Computed values

Calculations on RbCuH2 (space group Fd-3m) with r2SCAN meta-GGA yield a cell volume V (Z = 8) of 467.5 Å³ and a volume per atom of 14.61 Å³.